Simulation summary

Crystal  Space group  Method  Remark  Result
SnZn7S7Se  #156  DFT (PBEsol)  -  unit cell volume 330.9 Å³; number of formula units Z 1
C9H11CuNO3  #2  r²SCAN+rVV10  -  unit cell volume (50 atoms) 455.0 Å³
LiHg3  #194  r2SCAN meta-GGA  -  unit cell volume (8 atoms) 172.1 Å³
Cd4P6ICl  #5  vdW-DF-cx  -  unit cell volume (24 atoms) 541.4 Å³
MgCd3F8  #71  DFT (PBEsol)  -  unit cell volume 338.8 Å³; number of formula units Z 2
BiVO4  #60  r2SCAN meta-GGA  -  unit cell volume (24 atoms) 319.2 Å³; volume per atom 13.30 Å³
Y2Sc3N5  #139  DFT (PBEsol)  -  unit cell volume 250.6 Å³; number of formula units Z 2
VPt3  Pm-3m  revPBE  -  unit cell volume 60.97 Å³; number of formula units Z 1
A15 Mo3Si  #223  PET-OMAD-S (machine-learned potential)  -  unit cell volume (8 atoms) 114.8 Å³
Al3P3N8  #166  DFT (PBE)  -  unit cell volume (hexagonal axes, 42 atoms) 357.4 Å³; volume per atom 8.510 Å³
Ca2MgWN4  #31  PET-MAD-S 1.6 (machine-learned potential)  -  unit cell volume 246.8 Å³; number of atoms in the cell 16
CaAl2Si2-type BaCd2As2  -  r2SCAN meta-GGA  -  unit cell volume 138.8 Å³; number of formula units Z 1; volume per atom 27.75 Å³
RaSrSiS4  #11  r²SCAN+rVV10  -  unit cell volume 365.8 Å³; number of formula units Z 2; volume per atom 26.13 Å³
MnTeI  Pmmn  r²SCAN+rVV10  -  unit cell volume (6 atoms) 179.6 Å³
MnI2  #58  r²SCAN+U+rVV10  -  unit cell volume 201.2 Å³; number of atoms in the cell 6
Cu8Al7NbO16  R-3m  B3LYP  -  unit cell volume (hexagonal axes, 96 atoms) 1027 Å³
β-InSe  P63/mmc  r²SCAN+D3(BJ)-ATM  -  unit cell volume 238.9 Å³; number of formula units Z 4
Na2SrMnV2O8  #14  r2SCAN meta-GGA  -  unit cell volume 728.6 Å³; number of formula units Z 4
Al2SeSBr2  P-1  rVV10  doubtful: it relaxed to a cell whose proportions differ from the given one's by over 8%  unit cell volume 327.3 Å³; number of atoms in the cell 12
BaCuAl3  #107  r2SCAN meta-GGA  -  unit cell volume (Z = 2) 219.9 Å³
MoSnO4  #65  SevenNet-0 (machine-learned potential)  -  unit cell volume (12 atoms) 148.7 Å³
α-ZrF4  -  r2SCAN meta-GGA  -  unit cell volume 484.4 Å³; number of formula units Z 8; volume per atom 12.11 Å³
Mo5Ag  #10  MACE-MPA-0 (machine-learned potential)  -  unit cell volume (Z = 1) 96.27 Å³; volume per atom 16.05 Å³
BaHfO2S  P4/mmm  RPBE  -  unit cell volume 94.16 Å³; number of atoms in the cell 5; volume per atom 18.83 Å³
Fe4CoGa  P4/mmm  r2SCAN meta-GGA  -  unit cell volume (Z = 1) 71.52 Å³
Rb2AuInBr6  Fm-3m  PET-OMat-S (machine-learned potential)  -  unit cell volume (40 atoms) 1372 Å³
BaAg2In2  #129  PET-OMAD-S (machine-learned potential)  -  unit cell volume 260.5 Å³; number of formula units Z 2; volume per atom 26.05 Å³
Au2HgSiSTe3  Cm  HSE06 hybrid DFT  -  unit cell volume 460.0 Å³; number of formula units Z 2; volume per atom 28.75 Å³
A15 Ti3Au  -  r²SCAN-L  -  unit cell volume 132.5 Å³; number of atoms in the cell 8
Hf10Zn4AlGa  Cmmm  PET-MAD-S 1.6 (machine-learned potential)  -  unit cell volume (32 atoms) 602.4 Å³
AlGa2B3N6  #157  DFT (PBEsol)  -  unit cell volume 101.2 Å³; number of formula units Z 1
Zn6S5Te  #156  r2SCAN meta-GGA  -  unit cell volume (Z = 1) 251.8 Å³